crystal; space group; method; remark; result
cubic RuSn₂; Fm3̄m; r²SCAN; -; "unit cell volume (12 atoms) 254.5 Å³; volume per atom 21.21 Å³"
cotunnite-type CaH₂; Pnma; r2SCAN+rVV10; -; "unit cell volume 140.0 Å³; number of atoms in the cell 12"
monoclinic Sr₁₆Sc₁₅GaO₄₀; Cm; r²SCAN; -; "unit cell volume 2066 Å³; number of atoms in the cell 144"
trigonal Al₂SnAs₂; P3m1; r2SCAN+rVV10; -; "unit cell volume 1910 Å³; number of formula units Z 16"
beta-LiAl; Fd3̄m; PBE; -; unit cell volume (16 atoms) 256.8 Å³
trigonal TaNb₆MoC₄; P3m1; r²SCAN; -; "unit cell volume 166.4 Å³; number of atoms in the cell 12; volume per atom 13.87 Å³"
monoclinic Na₄SeS₅; Cm; PET-OMat-S+D3(BJ) (machine-learned potential); -; "unit cell volume 412.6 Å³; number of formula units Z 2"
Co2NiSi6; I4/mmm; SevenNet-0 (machine-learned potential); -; unit cell volume (18 atoms) 233.8 Å³
orthorhombic ordered Zr₀.₅Hf₀.₅Si₀.₅Ge₀.₅; Pmmm; r²SCAN; -; "unit cell volume 73.89 Å³; number of atoms in the cell 4"
trigonal Li₂Ti₄O₉; P3̄c1; r²SCAN; -; "unit cell volume 301.5 Å³; number of atoms in the cell 30"
tetragonal ordered Mg₀.₅Zn₀.₅Zr; P4/mmm; LDA; -; unit cell volume (4 atoms) 74.35 Å³
CaZrBi2; R-3m; BLYP; -; "unit cell volume (hexagonal axes) 384.8 Å³; number of formula units Z 3; volume per atom 32.07 Å³"
orthorhombic MnAlF₅; Cmcm; r2SCAN+rVV10; -; "unit cell volume 333.2 Å³; number of atoms in the cell 28; volume per atom 11.90 Å³"
monoclinic FeOCl; Cm; r2SCAN+U; -; "unit cell volume 511.8 Å³; number of formula units Z 10"
K3Ag3Sb2; R-3m; HSE06; -; "unit cell volume (hexagonal axes) 769.7 Å³; number of formula units Z 3"
hexagonal LiAg₃; P6₃/mmc; PBE+D3(BJ)-ATM; -; "unit cell volume (8 atoms) 130.1 Å³; volume per atom 16.26 Å³"
tetragonal YTaN₂F₂; P4̄m2; SevenNet-0 (machine-learned potential); -; "unit cell volume (6 atoms) 73.39 Å³; volume per atom 12.23 Å³"
orthorhombic V₆MoCr; Cmmm; r²SCAN; -; unit cell volume (16 atoms) 214.2 Å³
orthorhombic V₃Mn₃Ge₂; Pmm2; PBEsol; -; "unit cell volume 95.82 Å³; number of atoms in the cell 8"
monoclinic Ta₂VC₃; C2/c; SevenNet-0 (machine-learned potential); -; "unit cell volume 254.2 Å³; number of formula units Z 4"
tetragonal CoNiGa₂; P4/mmm; HSE06; doubtful; "unit cell volume 48.99 Å³; number of atoms in the cell 4"
orthorhombic TiV₂C₂; Immm; r²SCAN; -; "unit cell volume 110.5 Å³; number of atoms in the cell 10"
hexagonal Nb₄InC₂S; P6̄m2; r²SCAN; -; unit cell volume (8 atoms) 118.5 Å³
hexagonal Li₂O₂; P6₃/mmc; r²SCAN; -; unit cell volume (8 atoms) 63.84 Å³
cubic RbPbBr₃; Pm3̄m; HSEsol; -; unit cell volume (Z = 1) 202.1 Å³
FeCdIn5; Ama2; r²SCAN; -; "unit cell volume (28 atoms) 643.0 Å³; volume per atom 22.96 Å³"
tetragonal HgIn₂Te₄; I4̄2m; r2SCAN+rVV10; -; "unit cell volume 489.3 Å³; number of atoms in the cell 14"
orthorhombic BaAgZn₂Ga; Imm2; PBEsol; -; "unit cell volume (10 atoms) 218.0 Å³; volume per atom 21.80 Å³"
orthorhombic CuSbS; Pnma; HISS; -; "unit cell volume 272.4 Å³; number of atoms in the cell 12"
tetragonal NaAuBi; P4/nmm; r²SCAN; -; unit cell volume (6 atoms) 155.0 Å³
tetragonal ordered BeGe₀.₅Si₀.₅P₂; I4̄; r²SCAN; -; unit cell volume (16 atoms) 273.6 Å³
hexagonal AcN; P6₃mc; r²SCAN; -; unit cell volume (4 atoms) 99.80 Å³